The (010) surface plane of H-type La2Si2O7 [P-1] (half a plane of O termination above O) was studied in r2SCAN, where its shift of the outer O atoms toward the vacuum, relative to the slab midplane equals -0.11 Å. The (100) surface of BaAg3Al2 [Cmcm] (ending in half a plane of BaAg over AgAl) was studied in r2SCAN, where its shift of the outer Ba atoms toward the vacuum, relative to the slab midplane equals -0.23 Å and its shift of the outer Ag atoms toward the vacuum, relative to the slab midplane equals -0.06 Å. Within r2SCAN, the (101) surface of Li2La2Ti3O10 [I4/mmm] (ending in half a plane of O over La) is found to have a shift of the outer O atoms toward the vacuum, relative to the slab midplane of -0.05 Å. Within r2SCAN, the (100) surface of Pd21Ge8 [I41/a] (ending in half a plane of Pd over Pd and Pd) is found to have a shift of the outer Pd atoms toward the vacuum, relative to the slab midplane of -0.28 Å. Within r2SCAN, the (100) surface of Zr3GeN [Cmcm] (ending in Zr3GeN over Zr3GeN) is found to have a shift of the outer Ge atoms toward the vacuum, relative to the slab midplane of 0.14 Å and a shift of the outer N atoms toward the vacuum, relative to the slab midplane of -0.30 Å. Within r2SCAN, the (10-10) surface plane of Bi3 S1 Sc5 [P6_3/mcm] (Bi termination above Sc) is found to have a shift of the outer Bi atoms toward the vacuum, relative to the slab midplane of 0.12 Å. Within r2SCAN, the (001) surface plane of orthorhombic Ni2Si (Ni termination above Si) is found to have a shift of the outer Ni atoms toward the vacuum, relative to the slab midplane of -0.17 Å. Within r2SCAN, the (110) surface plane of N1 Na5 O4 W1 [Cmc2_1] (half a plane of Na termination above N, O, half a plane of Na and NaWO) is found to have a shift of the outer Na atoms toward the vacuum, relative to the slab midplane of -0.01 Å. The (001) surface plane of Ruddlesden–Popper Na2Gd2Ti3O10 (Na termination above O) was studied in r2SCAN, where its shift of the outer Na atoms toward the vacuum, relative to the slab midplane equals -0.07 Å. The (10-10) surface plane of Ga3 Pt2 [P-3m1] (half a plane of Ga termination above PtGa) was studied in r2SCAN, where its shift of the outer Ga atoms toward the vacuum, relative to the slab midplane equals 0.07 Å. Within r²SCAN+rVV10, the (101) surface plane of Cl4 Cr1 Cs2 [I4/mmm] (half a plane of Cl termination above Cs) is found to have a shift of the outer Cl atoms toward the vacuum, relative to the slab midplane of -0.14 Å. Within r2SCAN, the (11-21) surface plane of C40 TaGe2 (TaGe2 termination above TaGe2 and TaGe2) is found to have a shift of the outer Ge atoms toward the vacuum, relative to the slab midplane of 0.01 Å and a shift of the outer Ta atoms toward the vacuum, relative to the slab midplane of -0.32 Å. The (010) surface of CaPdSi [P21/c] (ending in CaPdSi over CaPdSi) was studied in r2SCAN, where its shift of the outer Pd atoms toward the vacuum, relative to the slab midplane equals -0.34 Å, its shift of the outer Si atoms toward the vacuum, relative to the slab midplane equals -0.15 Å and its shift of the outer Ca atoms toward the vacuum, relative to the slab midplane equals 0.00 Å. The (001) surface plane of F3 K2 O2 V1 [Pnma] (K termination above F) was studied in r2SCAN, where its shift of the outer K atoms toward the vacuum, relative to the slab midplane equals -0.20 Å. The (101) surface of Gd2OSe2 [Pnma] (ending in Se (out of GdSe2) over GdSe (out of GdSe2) and GdSe) was studied in r2SCAN, where its shift of the outer Se atoms toward the vacuum, relative to the slab midplane equals -0.16 Å. The (100) surface plane of Co1 Hf1 P1 [Pnma] (P termination above Co) was studied in r2SCAN, where its shift of the outer P atoms toward the vacuum, relative to the slab midplane equals -0.14 Å.